Computed values

| Crystal | Space group | System | Functional | Remark | Result | experiment |
|---|---|---|---|---|---|---|
| Y2RhAgAl4 | No. 38 | - | r²SCAN | - | stiffness coefficient c44 44.5 GPa; stiffness coefficient c55 57.8 GPa; stiffness coefficient c66 90.8 GPa | - |
| Sr2Au3Sn4Bi | No. 115 | - | r²SCAN | - | electric field gradient (EFG) Vzz at strontium nuclei 1.96 ×10²¹ V/m²; strontium electric field gradient (EFG) asymmetry parameter 0.77; unsigned quadrupole coupling constant (QCC) of Sr 14.5 MHz; Sr NQR frequency ν_NQR (highest line) 2.29 MHz; electric field gradient (EFG) Vzz at bismuth nuclei -37.2 ×10²¹ V/m²; bismuth electric field gradient (EFG) asymmetry parameter 0.00 | - |
| C6H5N3OS | P21 | - | vdW-DF-cx | - | calculated Eg 2.5 eV | - |
| Sr3OS2 | No. 15 | - | r²SCAN | - | energy offset between the first and second valence bands 0.23 eV | - |
| Li2GeSeS2 | No. 36 | - | r²SCAN | - | E_hull 0.0 meV/atom; crystal binding energy relative to isolated atoms 3.57 eV per atom; ρ_calc 2.95 g cm⁻³ | - |
| anatase TiO2 | - | - | r²SCAN | - | position of the strongest Raman peak 137 cm-1; area percentage of the strongest Raman peak 71; scattering efficiency of the strongest Raman line 8300 ×10⁻⁹ per cm per sr; Raman scattering efficiency integrated over the whole spectrum 12000 ×10⁻⁹ per cm per sr; average electronic permittivity εel 6.01 | electronic permittivity = 6.25 (anatase, at 600 nm) |
| Y4NiRh2 | R-3m | - | r²SCAN | - | imaginary part of the dielectric constant due to interband transitions at 3 eV 10; imaginary part of the dielectric constant due to interband transitions at 5 eV 9.5 | - |
| FeP2O7 | No. 14 | - | r²SCAN+U | - | Bader partial charge averaged over Fe sites 2.11 e; Bader partial charge averaged over P sites 3.91 e; Bader partial charge averaged over O sites -1.42 e | - |
| CaPdAu | No. 74 | - | PET-OMat-S (machine-learned potential) | - | formation energy -0.7 eV per atom | - |
| Gd3CoAl3Ge2 | P-62m | - | r²SCAN | metallic, and in good metals electrons carry most of the heat | B/G ratio 1.30; P-wave velocity VP 5.08 km/s; shear wave velocity 3.13 km/s; Debye velocity 3.45 km/s; θD 381 K; minimal lattice thermal conductivity (k_min) 0.87 W m-1 K-1 | - |
| Mn2Co3NiSi3 | No. 193 | - | r²SCAN | - | formation energy -0.3 eV per atom | - |
| FeCo2Ni | I-4m2 | - | r²SCAN | - | 3d-projected electron count per Fe site in the occupied bands 6.7; band center ε_3d − EF of occupied Fe states -3.04 eV; 3d-projected electron count per Co site in the occupied bands 7.8; band center ε_3d − EF of occupied Co states -2.70 eV; 3d-projected electron count per Ni site in the occupied bands 8.8; band center ε_3d − EF of occupied Ni states -2.20 eV | - |
| SrPd4Au8 | No. 139 | - | r²SCAN | - | imaginary part of the dielectric constant due to interband transitions at 0.5 eV 88; imaginary part of the dielectric constant due to interband transitions at 0.75 eV 52; imaginary part of the dielectric constant due to interband transitions at 1 eV 30; imaginary part of the dielectric constant due to interband transitions at 1.25 eV 20; imaginary part of the dielectric constant due to interband transitions at 1.5 eV 18; imaginary part of the dielectric constant due to interband transitions at 2 eV 13 | - |
| Fe2Ni3Pt2 | C2/m | - | r²SCAN + spin-orbit coupling | - | anisotropy constant K 2.95 MJ/m³; magnetocrystalline anisotropy energy 0.32 meV per magnetic atom; magnetocrystalline anisotropy field μ₀H_A 6.1 T; magnetic hardness parameter 1.57; theoretical maximum energy product 298 kJ/m³; spin-only saturation magnetization μ₀M_s 1.22 T | - |
| LiBa4Bi3O12 | No. 229 | - | HSE06 | - | calculated Eg 1.9 eV | - |
| C9H15NO2 | P1 | - | r²SCAN+rVV10 | - | Bader volume averaged over C sites 7.9 Å3; Bader volume averaged over H sites 6.5 Å3; Bader volume averaged over O sites 18.0 Å3; Bader volume averaged over N sites 12.9 Å3 | - |
| TaW3 | No. 71 | - | r²SCAN+rVV10 | - | formation energy -0.1 eV per atom | - |
| Fr2NaAl3F12 | No. 166 | - | r²SCAN | - | effective mass of electrons in the (001) plane 0.45 m_0; electron effective mass along c 0.46 m_0 | - |
| D022 Pd3In | - | Si_Pd center (site 2 of 2), sublattice concentration 1/24 | r²SCAN | - | average DOS within approximately ±0.4 eV of the Fermi level 0.394 states/eV per atom | - |
| Li3SmSb2 | No. 164 | H_i center, optimal growth conditions for forming the defect | r²SCAN with HSE06 band edges | - | defect formation energy at the valence band maximum (q = +1) 1.89 eV; defect formation energy at the valence band maximum (q = 0) 1.44 eV; defect formation energy at the valence band maximum (q = -1) 1.44 eV | - |
| LaPdZn | No. 194 | - | r²SCAN | - | calculated Eg 0.0 eV | - |
| Zr3S4 | Cmmm | - | r²SCAN | - | Re(ε) at 633 nm -7.2; imaginary relative permittivity (2nk) at 633 nm 5.0 | - |
| Gd3Ni2Rh2Si4 | No. 71 | gadolinium-155 Mössbauer spectra | r²SCAN | - | average isomer shift relative to the SmPd3 source 0.45 mm/s | - |
| MoSbO4 | No. 109 | - | r²SCAN+U | - | largest atomic magnetic moment 1.68 μB; Js 0.00 T; E(lowest non-FM order) − E(FM) -39 meV per magnetic atom | - |
| Y3Rh4Si4 | No. 71 | - | r²SCAN | - | reflectivity (450 nm) 43 %; reflectivity (550 nm) 51 %; reflectivity (633 nm) 60 %; reflectivity (650 nm) 60 % | - |
| CaBeMn3O8 | No. 166 | (01-12) surface plane | r²SCAN | - | γ_surf 0.8 J/m^2 | - |
| Ta4GaSi | No. 97 | - | r²SCAN | - | B0 217 GPa | - |
| ZrMoN2 | No. 62 | C_N center (next to 3 Mo and 3 Zr), sublattice concentration 1/16 | r²SCAN | - | substitutional energy 1.0 eV | - |
| ordered Mg0.5Cd0.5GeAs2 | No. 82 | p-type conduction | r²SCAN + spin-orbit coupling | The undoped crystal's own electrons and holes change the coefficient by 10 μV/K or more up to 10¹⁸ per cm³ at 900 K, and the second set's often at heavier doping and lower temperature too. Those values hang on the gap, and on giving electrons and holes the same relaxation time. r2SCAN usually makes a gap too narrow. HSE06 gives these bands a gap of 1.10 eV | largest ratio of power factor to scattering time at 300 K 8.4 ×10¹⁰ W/(m K² s); largest ratio of power factor to scattering time at 600 K 29 ×10¹⁰ W/(m K² s); largest ratio of power factor to scattering time at 900 K 51 ×10¹⁰ W/(m K² s) | - |
| SrMgSi | No. 129 | - | r²SCAN | - | shear modulus G 34.3 GPa; Young's modulus of elasticity 82.2 GPa; lateral contraction ratio ν 0.20; ρ_calc 3.00 g cm⁻³; bulk modulus of elasticity 45.3 GPa; universal anisotropy index (5G_V/GR + KV/KR − 6) 0.25 | - |
| TiGeO4 | No. 65 | SL with (m, n) = (1, 1) | HSEsol | - | median optical transition energy E_med 8.538 eV | - |
| Tb2MgGe2 | No. 127 | (110) surface plane | PBEsol | - | γ_surf 1.4 J/m^2 | - |